Calculated properties

tripotassium tetrathiovanadate (Cmc21); PBE; unit-cell volume 933.8 Å³; number of atoms in the cell 32; volume per atom 29.18 Å³
VCu2O5 (P-1); r2SCAN; conventional cell volume 347.5 Å³; number of atoms in the cell 32
BiTi5 (Cmmm); r2SCAN+rVV10; unit cell volume (12 atoms) 220.7 Å³; volume per atom 18.39 Å³
Ti2NbHfO8 (Pmmm); MACE-MPA-0 (machine-learned potential); conventional cell volume 140.1 Å³; number of formula units Z 1; volume per atom 11.68 Å³
BeGa2SiN4 (C2221); r2SCAN; unit cell volume (Z = 4) 324.5 Å³
oP10-chromium tetraboride; PBEsol; unit cell volume 72.09 Å³; number of formula units Z 2
SnNbY (P4/nmm); r2SCAN; volume of the unit cell 144.1 Å³; number of formula units Z 2
MgCd3Te4 (P3m1); MACE-MPA-0 (machine-learned potential); unit-cell volume 290.8 Å³; number of formula units Z 1
Np4SO3 (Pm-3m); PBEsol; cell volume 122.2 Å³; number of formula units Z 1
Ba2GaBiO6 (Fm-3m); MACE-MPA-0+D3(BJ) (machine-learned potential); unit cell volume (Z = 4) 572.4 Å³
LuSF (P4/nmm); MS-B86bl; volume of the unit cell 93.29 Å³; number of atoms in the cell 6
SbN9 (R-3); rev-vdW-DF2; volume of the unit cell (hexagonal axes, Z = 6) 854.0 Å³
defect chalcopyrite ZnGa2Se4 (I-4); PET-MAD-S 1.6 (machine-learned potential); volume of the unit cell 339.5 Å³; number of formula units Z 2
zirconium monosulfide (P63/mmc); GFN1-xTB (tight binding) (remark: doubtful: it relaxed to a cell whose proportions differ from the given one's by over 8%); conventional cell volume 80.95 Å³; number of atoms in the cell 4; volume per atom 20.24 Å³
Ti3CrC4 (Cmmm); MACE-MPA-0 (machine-learned potential); cell volume (Z = 2) 153.1 Å³
ScBN2 (C2/m); rev-vdW-DF2; unit-cell volume 147.1 Å³; number of formula units Z 4